DFT results

We ran r2SCAN, harmonic on Hf1 Li1 Mn1 Se4 in Imma and found that its ratio of upper to lower edge energy of the lowest-energy phonon gap with the r2SCAN meta-GGA (taken as 1 if gapless) is 1.22, its r2SCAN zero-point vibrational energy is 30.1 meV per atom and its r2SCAN phonon entropy S<sub>ph</sub>(298 K) is 254.8 J/(mol K).
When Co1 Fe1 Sn4 in I422 is calculated with PBEsol+DMFT, the Sommerfeld constant is 18.288 mJ/(mol K²).
When Cu2CoSnS4 in I-42m is calculated with r2SCAN meta-GGA, the isochoric molar heat capacity at 50 K is 52.8 J/(mol K), the isochoric molar heat capacity at 100 K is 107.2 J/(mol K), the isochoric molar heat capacity at 200 K is 163.2 J/(mol K), the isochoric molar heat capacity at 298 K is 180.8 J/(mol K), the isochoric molar heat capacity at 600 K is 194.4 J/(mol K) and the isochoric molar heat capacity at 1000 K is 197.6 J/(mol K).
We ran PBEsol+DMFT on Fe1 Lu4 Zn3 in P4/mmm and found that its Sommerfeld constant is 16.352 mJ/(mol K²).
We ran r2SCAN, harmonic on silver metasilicate (Ag2SiO3) in P2<sub>1</sub>2<sub>1</sub>2<sub>1</sub> and found that its ratio of upper to lower edge energy of the lowest-energy phonon gap with the r2SCAN meta-GGA (taken as 1 if gapless) is 1.09, its r2SCAN zero-point vibrational energy is 68.1 meV per atom and its r2SCAN phonon entropy S<sub>ph</sub>(298 K) is 153.0 J/(mol K). Measurements on it find a standard entropy of 177.49 J/(mol K).
When the Mn1 Ta2 (001) surface in I4/mmm (d<sub>slab</sub> = 4.8 Å) is calculated with PBEsol+DMFT, the Sommerfeld constant is 28.773 mJ/(mol K²).
We ran r2SCAN meta-GGA on Sr3Pd3Zn in Cmcm and found that its E<sub>hull</sub> is 0.0 meV per atom, its cohesive energy E<sub>c</sub> is 3.34 eV atom⁻¹, its density of states at the Fermi energy is 0.42 per eV per atom, its bare electronic specific heat coefficient γ is 6.93 mJ/(mol K²) and its density is 6.13 g/cc.
When HfVO4 in P2/c is calculated with r2SCAN+U, the vib. entropy (50 K) is 4.8 J/(mol K), the vib. entropy (100 K) is 20.4 J/(mol K), the vib. entropy (200 K) is 61.8 J/(mol K), the vib. entropy (298 K) is 100.2 J/(mol K), the vib. entropy (600 K) is 187.8 J/(mol K) and the vib. entropy (1000 K) is 259.8 J/(mol K).
When CoPb2 in I4/mcm is calculated with PBEsol+DMFT, the Sommerfeld constant is 8.727 mJ/(mol K²).
We ran PBEsol+DMFT on TiAu5 in Cmmm (at 20 GPa) and found that its Sommerfeld constant is 21.012 mJ/(mol K²).
When Ir1 N1 Nb3 in Cmcm is calculated with r2SCAN meta-GGA, the E<sub>hull</sub> is 62 meV per atom, the cohesive energy E<sub>c</sub> is 7.05 eV atom⁻¹, the density of states at the Fermi energy is 0.71 per eV per atom, the bare electronic specific heat coefficient γ is 8.40 mJ/(mol K²), the density is 10.96 g/cc and the formation energy with SOC is -0.810 eV atom⁻¹.
We ran r2SCAN meta-GGA on Al7 N8 Sc1 in Cm and found that its vib. entropy (50 K) is 3 J/(mol K), its vib. entropy (100 K) is 21 J/(mol K), its vib. entropy (200 K) is 91 J/(mol K), its vib. entropy (298 K) is 173 J/(mol K), its vib. entropy (600 K) is 386 J/(mol K) and its vib. entropy (1000 K) is 573 J/(mol K).
When Au1 Bi4 Te7 in P-3m1 is calculated with r2SCAN+rVV10, the E<sub>hull</sub> is 55 meV per atom, the cohesive energy E<sub>c</sub> is 2.81 eV atom⁻¹, the density of states at the Fermi energy is 0.59 per eV per atom, the bare electronic specific heat coefficient γ is 16.8 mJ/(mol K²), the density is 8.15 g/cc and the formation energy with SOC is -0.121 eV atom⁻¹.
When the C1 Sb2 Ti4 (001) surface in I4/mmm (d<sub>slab</sub> = 14.0 Å) is calculated with PBEsol+DMFT, the Sommerfeld constant is 21.413 mJ/(mol K²).
We ran PBEsol+DMFT on C6 Cr1 Nb2 Ta1 V2 in C2 (remark: not the ground state) and found that its Sommerfeld constant is 24.79 mJ/(mol K²).
We ran PBEsol+DMFT on B1 Cr3 P1 in Cmcm (lattice parameters set to Cr<sub>3</sub>CP values) and found that its Sommerfeld constant is 18.390 mJ/(mol K²).